First-principles data

Crystal  Symmetry  Functional  Result
cubic CsPbF3  -  PET-MAD-S 1.6 (machine-learned potential)  unit cell volume 112.7 Å³; number of atoms in the cell 5; volume per atom 22.54 Å³
Co3Ir  Pmmm  r²SCAN  unit cell volume 48.08 Å³; number of formula units Z 1
LiBaCoF6  P21/c  r2SCAN+U  unit cell volume (Z = 4) 472.0 Å³
AgBiMo4O14  I4  r²SCAN  unit cell volume (40 atoms) 660.0 Å³
FrB3H8  Cmcm  r2SCAN+rVV10  unit cell volume 560.2 Å³; number of atoms in the cell 48
MgPtCuZn  I-4m2  r²SCAN  unit cell volume (Z = 2) 113.6 Å³; volume per atom 14.20 Å³
CsFeNiF5  Imma  PBE+U  unit cell volume (Z = 4) 537.6 Å³
Lu2Co17  R-3m  r²SCAN  unit cell volume (hexagonal axes, Z = 3) 701.7 Å³; volume per atom 12.31 Å³